{"compound": "Bi4SiSe7", "space_group": "No. 164", "system": "valence-band holes", "method": "HSE06 with spin–orbit coupling", "thermoelectric power (TEP) at 900 K with doping of 1e+18 per cubic centimetre [uV/K]": -118, "thermoelectric power (TEP) at 900 K with doping of 1e+19 per cubic centimetre [uV/K]": -76, "thermoelectric power (TEP) at 900 K with doping of 1e+20 per cubic centimetre [uV/K]": 226, "thermoelectric power (TEP) at 900 K with doping of 1e+21 per cubic centimetre [uV/K]": 125}
{"compound": "TaFeP", "space_group": "Pnma", "system": "holes", "method": "r²SCAN with spin–orbit coupling", "remark": "The undoped crystal's own electrons and holes change the coefficient by 10 μV/K or more up to 10²¹ per cm³ at 300 K, up to 10²¹ at 600 K and up to 10²¹ at 900 K, and the second set's often at heavier doping and lower temperature too. Those values, of which some even have their sign reversed, hang on the overlap, and on giving electrons and holes the same relaxation time. r2SCAN can close a real gap. HSE06 gives these bands no gap", "thermoelectric power (TEP) at 900 K with doping of 1e+18 per cubic centimetre [uV/K]": -3, "thermoelectric power (TEP) at 900 K with doping of 1e+19 per cubic centimetre [uV/K]": -3, "thermoelectric power (TEP) at 900 K with doping of 1e+20 per cubic centimetre [uV/K]": -3, "thermoelectric power (TEP) at 900 K with doping of 1e+21 per cubic centimetre [uV/K]": 1}
{"compound": "Bi4Pd4Zr3", "space_group": "No. 121", "system": "conduction-band electrons", "method": "r²SCAN with spin–orbit coupling", "remark": "The undoped crystal's own electrons and holes change the coefficient by 10 μV/K or more up to 10¹⁸ per cm³ at 600 K and up to 10¹⁹ at 900 K, and the second set's often at heavier doping and lower temperature too. Those values hang on the gap, and on giving electrons and holes the same relaxation time. HSE06 gives these bands a gap of 0.54 eV", "thermoelectric power (TEP) at 900 K with doping of 1e+18 per cubic centimetre [uV/K]": -125, "thermoelectric power (TEP) at 900 K with doping of 1e+19 per cubic centimetre [uV/K]": -243, "thermoelectric power (TEP) at 900 K with doping of 1e+20 per cubic centimetre [uV/K]": -258, "thermoelectric power (TEP) at 900 K with doping of 1e+21 per cubic centimetre [uV/K]": -134}
{"compound": "half-Heusler PbAuDy", "system": "conduction-band electrons", "method": "HSE", "thermoelectric power (TEP) at 900 K with doping of 1e+18 per cubic centimetre [uV/K]": -22, "thermoelectric power (TEP) at 900 K with doping of 1e+19 per cubic centimetre [uV/K]": -35, "thermoelectric power (TEP) at 900 K with doping of 1e+20 per cubic centimetre [uV/K]": -125, "thermoelectric power (TEP) at 900 K with doping of 1e+21 per cubic centimetre [uV/K]": -89}
{"compound": "tetragonal barium magnesium disilicate", "system": "valence-band holes", "method": "r²SCAN with spin–orbit coupling", "remark": "The holes are so heavy that they may hop rather than move in bands, which the calculation assumes", "thermoelectric power (TEP) at 900 K with doping of 1e+18 per cubic centimetre [uV/K]": 866, "thermoelectric power (TEP) at 900 K with doping of 1e+19 per cubic centimetre [uV/K]": 668, "thermoelectric power (TEP) at 900 K with doping of 1e+20 per cubic centimetre [uV/K]": 469, "thermoelectric power (TEP) at 900 K with doping of 1e+21 per cubic centimetre [uV/K]": 271}
{"compound": "PbRb2O3", "space_group": "No. 36", "system": "conduction-band electrons", "method": "r²SCAN with spin–orbit coupling", "thermoelectric power (TEP) at 900 K with doping of 1e+18 per cubic centimetre [uV/K]": -553, "thermoelectric power (TEP) at 900 K with doping of 1e+19 per cubic centimetre [uV/K]": -356, "thermoelectric power (TEP) at 900 K with doping of 1e+20 per cubic centimetre [uV/K]": -173, "thermoelectric power (TEP) at 900 K with doping of 1e+21 per cubic centimetre [uV/K]": -52}
{"compound": "TaPbF7", "space_group": "No. 11", "system": "conduction-band electrons", "method": "HSE06 with spin–orbit coupling", "thermoelectric power (TEP) at 900 K with doping of 1e+18 per cubic centimetre [uV/K]": -743, "thermoelectric power (TEP) at 900 K with doping of 1e+19 per cubic centimetre [uV/K]": -544, "thermoelectric power (TEP) at 900 K with doping of 1e+20 per cubic centimetre [uV/K]": -347, "thermoelectric power (TEP) at 900 K with doping of 1e+21 per cubic centimetre [uV/K]": -155}
{"compound": "TlH5P2O8", "space_group": "C2/c", "system": "electrons", "method": "HSE06 with spin–orbit coupling", "thermoelectric power (TEP) at 900 K with doping of 1e+18 per cubic centimetre [uV/K]": -754, "thermoelectric power (TEP) at 900 K with doping of 1e+19 per cubic centimetre [uV/K]": -556, "thermoelectric power (TEP) at 900 K with doping of 1e+20 per cubic centimetre [uV/K]": -357, "thermoelectric power (TEP) at 900 K with doping of 1e+21 per cubic centimetre [uV/K]": -159}
{"compound": "Be2(BO3)(OH)·H2O", "space_group": "No. 1", "system": "valence-band holes", "method": "HSE06 with spin–orbit coupling", "thermoelectric power (TEP) at 900 K with doping of 1e+18 per cubic centimetre [uV/K]": 854, "thermoelectric power (TEP) at 900 K with doping of 1e+19 per cubic centimetre [uV/K]": 656, "thermoelectric power (TEP) at 900 K with doping of 1e+20 per cubic centimetre [uV/K]": 457, "thermoelectric power (TEP) at 900 K with doping of 1e+21 per cubic centimetre [uV/K]": 258}
{"compound": "Li3ScB2O6", "space_group": "No. 14", "system": "conduction-band electrons", "method": "HSE06 with spin–orbit coupling", "thermoelectric power (TEP) at 900 K with doping of 1e+18 per cubic centimetre [uV/K]": -777, "thermoelectric power (TEP) at 900 K with doping of 1e+19 per cubic centimetre [uV/K]": -579, "thermoelectric power (TEP) at 900 K with doping of 1e+20 per cubic centimetre [uV/K]": -381, "thermoelectric power (TEP) at 900 K with doping of 1e+21 per cubic centimetre [uV/K]": -190}
{"compound": "Ba3SeS2", "space_group": "No. 164", "system": "valence-band holes", "method": "r²SCAN with spin–orbit coupling", "thermoelectric power (TEP) at 900 K with doping of 1e+18 per cubic centimetre [uV/K]": 768, "thermoelectric power (TEP) at 900 K with doping of 1e+19 per cubic centimetre [uV/K]": 569, "thermoelectric power (TEP) at 900 K with doping of 1e+20 per cubic centimetre [uV/K]": 373, "thermoelectric power (TEP) at 900 K with doping of 1e+21 per cubic centimetre [uV/K]": 189}
{"compound": "Ca2PdP2O8", "space_group": "No. 12", "system": "valence-band holes", "method": "r²SCAN with spin–orbit coupling", "remark": "The holes are so heavy that they may hop rather than move in bands, which the calculation assumes", "thermoelectric power (TEP) at 900 K with doping of 1e+18 per cubic centimetre [uV/K]": 816, "thermoelectric power (TEP) at 900 K with doping of 1e+19 per cubic centimetre [uV/K]": 618, "thermoelectric power (TEP) at 900 K with doping of 1e+20 per cubic centimetre [uV/K]": 419, "thermoelectric power (TEP) at 900 K with doping of 1e+21 per cubic centimetre [uV/K]": 217}
{"compound": "BiScTeO6", "space_group": "P-31c", "system": "holes", "method": "r²SCAN with spin–orbit coupling", "thermoelectric power (TEP) at 900 K with doping of 1e+18 per cubic centimetre [uV/K]": 612, "thermoelectric power (TEP) at 900 K with doping of 1e+19 per cubic centimetre [uV/K]": 416, "thermoelectric power (TEP) at 900 K with doping of 1e+20 per cubic centimetre [uV/K]": 235, "thermoelectric power (TEP) at 900 K with doping of 1e+21 per cubic centimetre [uV/K]": 108}
{"compound": "ZnMg2Te3", "space_group": "No. 9", "system": "valence-band holes", "method": "r²SCAN with spin–orbit coupling", "thermoelectric power (TEP) at 900 K with doping of 1e+18 per cubic centimetre [uV/K]": 670, "thermoelectric power (TEP) at 900 K with doping of 1e+19 per cubic centimetre [uV/K]": 472, "thermoelectric power (TEP) at 900 K with doping of 1e+20 per cubic centimetre [uV/K]": 278, "thermoelectric power (TEP) at 900 K with doping of 1e+21 per cubic centimetre [uV/K]": 108}
{"compound": "C4H8Cl2GeO2", "space_group": "No. 15", "system": "valence-band holes", "method": "HSE06 with spin–orbit coupling", "thermoelectric power (TEP) at 900 K with doping of 1e+18 per cubic centimetre [uV/K]": 785, "thermoelectric power (TEP) at 900 K with doping of 1e+19 per cubic centimetre [uV/K]": 586, "thermoelectric power (TEP) at 900 K with doping of 1e+20 per cubic centimetre [uV/K]": 388, "thermoelectric power (TEP) at 900 K with doping of 1e+21 per cubic centimetre [uV/K]": 188}
{"compound": "MgAgAs-type NiLuSb", "system": "valence-band holes", "method": "r²SCAN with spin–orbit coupling", "remark": "The undoped crystal's own electrons and holes change the coefficient by 10 μV/K or more up to 10¹⁸ per cm³ at 300 K, up to 10¹⁹ at 600 K and up to 10²⁰ at 900 K, and the second set's often at heavier doping and lower temperature too. Those values hang on the gap, and on giving electrons and holes the same relaxation time. HSE06 gives these bands a gap of 0.31 eV", "thermoelectric power (TEP) at 900 K with doping of 1e+18 per cubic centimetre [uV/K]": 39, "thermoelectric power (TEP) at 900 K with doping of 1e+19 per cubic centimetre [uV/K]": 76, "thermoelectric power (TEP) at 900 K with doping of 1e+20 per cubic centimetre [uV/K]": 194, "thermoelectric power (TEP) at 900 K with doping of 1e+21 per cubic centimetre [uV/K]": 84}
{"compound": "calcium dodecahydro-closo-dodecaborate", "space_group": "No. 15", "system": "conduction-band electrons", "method": "HSE06 with spin–orbit coupling", "thermoelectric power (TEP) at 900 K with doping of 1e+18 per cubic centimetre [uV/K]": -584, "thermoelectric power (TEP) at 900 K with doping of 1e+19 per cubic centimetre [uV/K]": -386, "thermoelectric power (TEP) at 900 K with doping of 1e+20 per cubic centimetre [uV/K]": -199, "thermoelectric power (TEP) at 900 K with doping of 1e+21 per cubic centimetre [uV/K]": -73}
{"compound": "C-type erbium disilicate", "system": "valence-band holes", "method": "r²SCAN with spin–orbit coupling", "thermoelectric power (TEP) at 900 K with doping of 1e+18 per cubic centimetre [uV/K]": 847, "thermoelectric power (TEP) at 900 K with doping of 1e+19 per cubic centimetre [uV/K]": 649, "thermoelectric power (TEP) at 900 K with doping of 1e+20 per cubic centimetre [uV/K]": 451, "thermoelectric power (TEP) at 900 K with doping of 1e+21 per cubic centimetre [uV/K]": 256}
{"compound": "tungsten trioxide", "space_group": "No. 63", "system": "valence-band holes", "method": "HSE06 with spin–orbit coupling", "thermoelectric power (TEP) at 900 K with doping of 1e+18 per cubic centimetre [uV/K]": 822, "thermoelectric power (TEP) at 900 K with doping of 1e+19 per cubic centimetre [uV/K]": 623, "thermoelectric power (TEP) at 900 K with doping of 1e+20 per cubic centimetre [uV/K]": 425, "thermoelectric power (TEP) at 900 K with doping of 1e+21 per cubic centimetre [uV/K]": 228}
{"compound": "Be3K4O5", "space_group": "No. 15", "system": "conduction-band electrons", "method": "r²SCAN with spin–orbit coupling", "thermoelectric power (TEP) at 900 K with doping of 1e+18 per cubic centimetre [uV/K]": -552, "thermoelectric power (TEP) at 900 K with doping of 1e+19 per cubic centimetre [uV/K]": -355, "thermoelectric power (TEP) at 900 K with doping of 1e+20 per cubic centimetre [uV/K]": -172}
{"compound": "BiSiTe3", "space_group": "P-31m", "system": "holes", "method": "r²SCAN with spin–orbit coupling", "remark": "The undoped crystal's own electrons and holes change the coefficient by 10 μV/K or more up to 10¹⁹ per cm³ at 600 K and up to 10¹⁹ at 900 K, and the second set's often at heavier doping and lower temperature too. Those values, of which some even have their sign reversed, hang on the gap, and on giving electrons and holes the same relaxation time. r2SCAN usually makes a gap too narrow. HSE06 gives these bands a gap of 0.34 eV", "thermoelectric power (TEP) at 900 K with doping of 1e+18 per cubic centimetre [uV/K]": -39, "thermoelectric power (TEP) at 900 K with doping of 1e+19 per cubic centimetre [uV/K]": 154, "thermoelectric power (TEP) at 900 K with doping of 1e+20 per cubic centimetre [uV/K]": 240, "thermoelectric power (TEP) at 900 K with doping of 1e+21 per cubic centimetre [uV/K]": 100}
{"compound": "Ag2SrSiSe2S2", "space_group": "No. 5", "system": "conduction-band electrons", "method": "r²SCAN with spin–orbit coupling", "remark": "The undoped crystal's own electrons and holes change the coefficient by 10 μV/K or more up to 10¹⁸ per cm³ at 900 K, and the second set's often at heavier doping and lower temperature too. Those values hang on the gap, and on giving electrons and holes the same relaxation time. r2SCAN usually makes a gap too narrow. HSE06 gives these bands a gap of 1.35 eV", "thermoelectric power (TEP) at 900 K with doping of 1e+18 per cubic centimetre [uV/K]": -466, "thermoelectric power (TEP) at 900 K with doping of 1e+19 per cubic centimetre [uV/K]": -285, "thermoelectric power (TEP) at 900 K with doping of 1e+20 per cubic centimetre [uV/K]": -128}
{"compound": "WYN3", "space_group": "No. 11", "system": "conduction-band electrons", "method": "HSE06 with spin–orbit coupling", "thermoelectric power (TEP) at 900 K with doping of 1e+18 per cubic centimetre [uV/K]": -586, "thermoelectric power (TEP) at 900 K with doping of 1e+19 per cubic centimetre [uV/K]": -389, "thermoelectric power (TEP) at 900 K with doping of 1e+20 per cubic centimetre [uV/K]": -200, "thermoelectric power (TEP) at 900 K with doping of 1e+21 per cubic centimetre [uV/K]": -61}
{"compound": "InSrAsO", "space_group": "No. 186", "system": "valence-band holes", "method": "HSE06 with spin–orbit coupling", "thermoelectric power (TEP) at 900 K with doping of 1e+18 per cubic centimetre [uV/K]": 596, "thermoelectric power (TEP) at 900 K with doping of 1e+19 per cubic centimetre [uV/K]": 400, "thermoelectric power (TEP) at 900 K with doping of 1e+20 per cubic centimetre [uV/K]": 220, "thermoelectric power (TEP) at 900 K with doping of 1e+21 per cubic centimetre [uV/K]": 96}
{"compound": "Hf2La2O5S2", "space_group": "No. 139", "system": "valence-band holes", "method": "HSE06 with spin–orbit coupling", "thermoelectric power (TEP) at 900 K with doping of 1e+18 per cubic centimetre [uV/K]": 674, "thermoelectric power (TEP) at 900 K with doping of 1e+19 per cubic centimetre [uV/K]": 476, "thermoelectric power (TEP) at 900 K with doping of 1e+20 per cubic centimetre [uV/K]": 285, "thermoelectric power (TEP) at 900 K with doping of 1e+21 per cubic centimetre [uV/K]": 139}
{"compound": "Mo5Bi14O36", "space_group": "No. 5", "system": "conduction-band electrons", "method": "HSE", "thermoelectric power (TEP) at 900 K with doping of 1e+18 per cubic centimetre [uV/K]": -716, "thermoelectric power (TEP) at 900 K with doping of 1e+19 per cubic centimetre [uV/K]": -517, "thermoelectric power (TEP) at 900 K with doping of 1e+20 per cubic centimetre [uV/K]": -319, "thermoelectric power (TEP) at 900 K with doping of 1e+21 per cubic centimetre [uV/K]": -117}
{"compound": "β-cadmium diphosphide", "system": "conduction-band electrons", "method": "r²SCAN with spin–orbit coupling", "thermoelectric power (TEP) at 900 K with doping of 1e+18 per cubic centimetre [uV/K]": -661, "thermoelectric power (TEP) at 900 K with doping of 1e+19 per cubic centimetre [uV/K]": -464, "thermoelectric power (TEP) at 900 K with doping of 1e+20 per cubic centimetre [uV/K]": -270, "thermoelectric power (TEP) at 900 K with doping of 1e+21 per cubic centimetre [uV/K]": -116}
{"compound": "WCu2O4", "space_group": "No. 2", "system": "valence-band holes", "method": "HSE06 with spin–orbit coupling", "remark": "The holes are so heavy that they may hop rather than move in bands, which the calculation assumes", "thermoelectric power (TEP) at 900 K with doping of 1e+18 per cubic centimetre [uV/K]": 788, "thermoelectric power (TEP) at 900 K with doping of 1e+19 per cubic centimetre [uV/K]": 590, "thermoelectric power (TEP) at 900 K with doping of 1e+20 per cubic centimetre [uV/K]": 391, "thermoelectric power (TEP) at 900 K with doping of 1e+21 per cubic centimetre [uV/K]": 191}
{"compound": "antiperovskite SnSr3O", "space_group": "No. 221", "system": "conduction-band electrons", "method": "HSE06 with spin–orbit coupling", "thermoelectric power (TEP) at 900 K with doping of 1e+18 per cubic centimetre [uV/K]": -4, "thermoelectric power (TEP) at 900 K with doping of 1e+19 per cubic centimetre [uV/K]": -61, "thermoelectric power (TEP) at 900 K with doping of 1e+20 per cubic centimetre [uV/K]": -119}
{"compound": "CaGeSe2", "space_group": "No. 6", "system": "conduction-band electrons", "method": "r²SCAN with spin–orbit coupling", "remark": "The undoped crystal's own electrons and holes change the coefficient by 10 μV/K or more up to 10¹⁸ per cm³ at 900 K, and the second set's often at heavier doping and lower temperature too. Those values hang on the gap, and on giving electrons and holes the same relaxation time. r2SCAN usually makes a gap too narrow. HSE06 gives these bands a gap of 1.05 eV", "thermoelectric power (TEP) at 900 K with doping of 1e+18 per cubic centimetre [uV/K]": -512, "thermoelectric power (TEP) at 900 K with doping of 1e+19 per cubic centimetre [uV/K]": -354, "thermoelectric power (TEP) at 900 K with doping of 1e+20 per cubic centimetre [uV/K]": -180}
{"compound": "MgBa2SbAs", "space_group": "No. 36", "system": "conduction-band electrons", "method": "HSE06 with spin–orbit coupling", "thermoelectric power (TEP) at 900 K with doping of 1e+18 per cubic centimetre [uV/K]": -550, "thermoelectric power (TEP) at 900 K with doping of 1e+19 per cubic centimetre [uV/K]": -355, "thermoelectric power (TEP) at 900 K with doping of 1e+20 per cubic centimetre [uV/K]": -180, "thermoelectric power (TEP) at 900 K with doping of 1e+21 per cubic centimetre [uV/K]": -81}
{"compound": "SnZnAg2Te2S2", "space_group": "No. 42", "system": "conduction-band electrons", "method": "r²SCAN with spin–orbit coupling", "remark": "The undoped crystal's own electrons and holes change the coefficient by 10 μV/K or more up to 10¹⁹ per cm³ at 300 K, up to 10²⁰ at 600 K and up to 10²⁰ at 900 K, and the second set's often at heavier doping and lower temperature too. Those values, of which some even have their sign reversed, hang on the overlap, and on giving electrons and holes the same relaxation time. r2SCAN can close a real gap. HSE06 gives these bands a gap of 0.24 eV", "thermoelectric power (TEP) at 900 K with doping of 1e+18 per cubic centimetre [uV/K]": 7, "thermoelectric power (TEP) at 900 K with doping of 1e+19 per cubic centimetre [uV/K]": -1, "thermoelectric power (TEP) at 900 K with doping of 1e+20 per cubic centimetre [uV/K]": -63, "thermoelectric power (TEP) at 900 K with doping of 1e+21 per cubic centimetre [uV/K]": -79}